Task: estimate the r2SCAN meta-GGA result for CaHfIr<sub>2</sub> (P4/mmm).
Answer: formation energy from the elements -0.77 eV per atom

Task: estimate the r2SCAN+rVV10 result for Cl<sub>2</sub>FIn (Immm).
Answer: formation energy from the elements -1.92 eV per atom

Task: estimate the RPA@r2SCAN result for SrPbTe2 (R-3m).
Answer: formation energy from the elements -1.20 eV per atom

Q: What does r2SCAN+rVV10 give for FeP<sub>5</sub>Si<sub>3</sub> (P1)?
A: The formation energy from the elements is -0.23 eV per atom.

Task: estimate the HSE06+D3(BJ) result for Hf2SiPTe2 (P-4m2).
Answer: formation energy from the elements -1.01 eV per atom

Q: What does PBE+D3 give for Ba<sub>3</sub>O<sub>13</sub>V<sub>4</sub> (C2/c)?
A: The formation energy from the elements is -2.74 eV per atom.

Task: estimate the r2SCAN meta-GGA result for Ni4C (Pmma).
Answer: formation energy from the elements 0.21 eV per atom

Q: What does PET-OMat-S+D3(BJ) (machine-learned potential) give for BaHMgP (P6<sub>3</sub>mc)?
A: The formation energy from the elements is -0.80 eV per atom.

Task: estimate the r2SCAN meta-GGA result for AgFe<sub>2</sub>Ti<sub>3</sub> (P4/mmm).
Answer: formation energy from the elements -0.12 eV per atom

Task: estimate the DFT (PBEsol) result for B<sub>30</sub>Cd<sub>3</sub>CsMg<sub>6</sub>Ti<sub>11</sub>Zn (P31m).
Answer: formation energy from the elements -0.70 eV per atom

Task: estimate the r2SCAN meta-GGA result for CoIrPt (I4mm).
Answer: formation energy from the elements 0.01 eV per atom

Q: What does PET-OMat-S (machine-learned potential) give for CoPd<sub>5</sub> (Cmmm)?
A: The formation energy from the elements is 0.01 eV per atom.